{"compound": "Nb4Co", "space_group": "Ibam", "method": "DFT-PBEsol", "conventional cell volume [Å³]": 327.0, "number of atoms in the cell": 20}
{"compound": "Ga1 La2 N3", "space_group": "Cmc2₁, #36", "method": "DFT (r2SCAN)", "conventional cell volume [Å³]": 397.4, "number of atoms in the cell": 24}